Calculated properties

## RbGe3As3 (space group Pnma), Se_As center, site 4c at 0.12 0.25 0.42
r2SCAN+rVV10 with HSE06 band edges results
zero phonon line (hole capture at charge -1): 0.66 eV
relaxation energy (hole capture at charge -1): 0.39 eV
mean phonon energy (hole capture at charge -1): 12 meV
lower bound on the Huang Rhys factor (hole capture at charge -1): 33.6
classical barrier to nonradiative capture (hole capture at charge -1): 0.04 eV

## Sc2CuS, (110) film, about 10 Å thick (on the ordered crystal's own axes), with Al for the outermost Sc
PBEsol results
mean distance to the nearest neighbour: 2.466 Å
height between the outermost atoms: 9.407 Å
distance from a replaced site to the nearest atom of the rest of the film: 2.370 Å

## Heusler Ru2CrSn
r²SCAN results
bulk modulus: 220 GPa

## Ba2MgS3 (space group Pnma)
r2SCAN+rVV10 and r2SCAN results
electron Frohlich coupling: 1.87
electron polaron binding: 63 meV
electron polaron mass: 0.70 m_e
hole Frohlich coupling: 2.91
hole polaron binding: 100 meV
hole polaron mass: 2.5 m_e

## ScHfCo2 (space group P4/mmm)
r²SCAN results
nearest neighbours (Hf–Co): 2.73 Å
nearest neighbours (Sc–Co): 2.73 Å

## K3Ac(BO3)2 (space group P-3m1)
r²SCAN results
mean Bader charge (K): 0.85 e
mean Bader charge (Ac): 2.32 e
mean Bader charge (B): 2.39 e
mean Bader charge (O): -1.61 e

## vanadium(IV) selenide (space group R3m), sheet, 2 layers
r2SCAN+D3(BJ) results
cleavage energy: 0.46 J/m2

## AgCuSc2Se4 (space group I-4), at 4 GPa
PBEsol results
volume: 23.5 Å³/atom

## Ir2PdZn9 (space group P4/mmm)
r²SCAN results
formation energy: -0.28 eV/atom

## YSnF7 (space group P21/c)
HSE06 results
calculated band gap: 7.67 eV

## Ca3Mg3Ga2 (space group P-62m)
PBEsol results
formation energy: -0.24 eV/atom

## calcite-type vanadium(III) borate, (10-14) surface plane
r²SCAN results
surface energy: 1.04 J/m2

## antiperovskite Mn3IrN (space group Pm-3m)
r²SCAN results
reflectance (450 nm): 54 %
reflectance (550 nm): 53 %
reflectance (633 nm): 53 %
reflectance (650 nm): 53 %

## BaSrW2O8 (space group I-4m2)
r²SCAN results
nearest neighbours (W–O): 1.78 Å
nearest neighbours (Sr–O): 2.60 Å
nearest neighbours (Ba–O): 2.63 Å

## Mg8NiRh2 (space group C2/m)
r²SCAN results
width of hyperbolic range: 0.00 eV
mean interband ε2 from 800 to 2500 nm: 36

## Zr3Ni2IrAl3 (space group P-62m)
r²SCAN results
interband ε2 (3 eV): 14
interband ε2 (5 eV): 9.5

## T2-MgAl2C2
r2SCAN+rVV10 results
net magnetic moment: 0.00 μB/atom

## Ag8AuF6 (space group P-3)
r²SCAN results
states at the Fermi level per eV per atom of its element (Ag 4d): 0.046
states at the Fermi level per eV per atom of its element (Au 5d): 0.014
states at the Fermi level per eV per atom of its element (F 2p): 0.053

## CsNa2Cl3·2H2O (space group C2/c)
HSE06 results
electronic permittivity: 2.36
refractive index: 1.54
birefringence: 0.033
reflectance below the gap: 0.045
electronic polarisability: 15.6 Å³ per formula unit

## ScZr4Ru (space group C2/m)
r²SCAN results
states at the Fermi level per eV per atom of its element (Sc 3d): 0.64
states at the Fermi level per eV per atom of its element (Zr 4d): 0.77
states at the Fermi level per eV per atom of its element (Ru 4d): 0.26

## Ga2PSb (space group R3m)
PBEsol results
remark: without LO-TO splitting
highest zone-center phonon frequency: 351 cm-1

## K2LiBiCl6 (space group P21/c)
r2SCAN+rVV10 results
volume: 26.4 Å³/atom

## La2NiRh2 (space group Cmce), (110) surface plane, LaRh termination above LaRh
r²SCAN results
work function: 2.75 eV

## ZrTi2Ni3PdAs4 (space group Pm)
r²SCAN results
electrons per atom (filled shells, Zr 4d): 3.1
band centre from the Fermi level (filled shells, Zr 4d): -3.18 eV
electrons per atom (filled shells, Ti 3d): 3.0
band centre from the Fermi level (filled shells, Ti 3d): -2.34 eV
electrons per atom (filled shells, Ni 3d): 8.9
band centre from the Fermi level (filled shells, Ni 3d): -2.31 eV

## La2Au3Ga4Sn (space group P-4m2), neutral V_La center, La-rich
r²SCAN results
unrelaxed formation energy: 4.20 eV

## ZrMn6Ge6 (space group P6/mmm)
r²SCAN results
shear modulus: 103 GPa
Young's modulus: 250 GPa

## Pr3Al4Si6 (space group P-3m1)
r²SCAN results
elastic constant (C11): 139 GPa
elastic constant (C12): 55.5 GPa
elastic constant (C13): 51.9 GPa
elastic constant (C33): 133 GPa
elastic constant (C44): 53.8 GPa
elastic constant (C14): 15.4 GPa

## Na4GaBr5 (space group C2/m)
r2SCAN+rVV10 results
field gradient Vzz (Ga): 0.42 ×10²¹ V/m²
field gradient's asymmetry (Ga): 0.60
quadrupole coupling size (Ga): 1.76 MHz
highest NQR line (Ga): 0.930 MHz

## Co2P2O7 (space group P21/c), at 300 K
r2SCAN+U results
lattice thermal conductivity: 1.7 W/(m K)
isotopically pure lattice thermal conductivity: 1.7 W/(m K)
lattice thermal conductivity in 100 nm grains: 1.5 W/(m K)
lattice thermal diffusivity: 0.66 mm²/s
isochoric heat capacity: 2.55 MJ/(m³ K)

## La2Pt4GaAl (space group P-3m1)
r²SCAN results
field gradient Vzz (La): -10.7 ×10²¹ V/m²
field gradient's asymmetry (La): 0.00
quadrupole coupling size (La): 53.3 MHz
highest NQR line (La): 11.4 MHz
field gradient Vzz (Ga): 8.54 ×10²¹ V/m²
field gradient's asymmetry (Ga): 0.00

## K5Pr4Si4O16F (space group I-4)
HSE06 results
remark: 4f levels left out
calculated least direct gap: 6.84 eV

## NaSc(SeO3)2 (space group Pnma)
r²SCAN results
formation energy: -1.86 eV/atom